DFT results

compound, space group, theory, remark, result
Cu2AlInO4, R-3m, vdW-DF3-opt2, -, computed band gap 0.63 eV
Sc4In2N3, P-3m1, "a learned potential, on slabs that it relaxed and DFT didn't", -, "mean surface energy of the equilibrium shape, from slabs that a learned potential relaxed and DFT didn't 1.07 J/m²; share of the equilibrium shape on its main form of face, from slabs that a learned potential relaxed and DFT didn't 65 %; flatness of the equilibrium shape, from slabs that a learned potential relaxed and DFT didn't 1.62; elongation of the equilibrium shape, from slabs that a learned potential relaxed and DFT didn't 1; sphericity of the equilibrium shape, from slabs that a learned potential relaxed and DFT didn't 0.82"
SrHfNi10, Pmmm, r2SCAN, -, net spin moment (with spin-orbit coupling) 4.03 μB per formula unit
GaMo₂C, "P-6m2, hexagonal", PBEsol, -, formation energy -0.13 eV per atom
monolayer GeSe on RuAl(110), -, r2SCAN+rVV10, the sheet didn't stay whole, unrelaxed work of separation 3.77 J/m²; work function of the contact 4.83 eV; change of vacuum level on adding the sheet -0.531 eV
Ir₂NiFe₃, "Cmmm, orthorhombic", r2SCAN, -, field gradient Vzz (Ni) -0.63 ×10²¹ V/m²; quadrupole coupling size (Ni) 2.47 MHz; highest NQR line (Ni) 1.23 MHz
BaGeS₂O₈, "R-3m, rhombohedral", HSE06, -, lattice constant a 5.393 Å; lattice constant c 18.71 Å; density 4.249 g/cm³; mean distance to the nearest neighbour 1.654 Å
lithium hexafluorosilicate, "P-31m, trigonal", r2SCAN, -, static dielectric constant 6.8
R-3c InF₃(0001) on top of Fd-3m Si(111), -, r2SCAN+rVV10, -, shortest distance across 1.61 Å
Sc2P3N7, P-421m, r2SCAN, -, largest shear thickness coupling k2 2.0 %; largest clamped film e31f 0.57 C/m²; largest harvesting figure 2.5 GPa
Sn3Ge5Se3Te5, Pm, OFR2, -, computed gap between filled and empty levels 0.195 eV
Zr4Ga2Al9Si, Pmmm, r2SCAN, -, colour CIELAB (L*) 81; colour CIELAB (a*) -1; colour CIELAB (b*) 2; colour CIELAB (C*) 2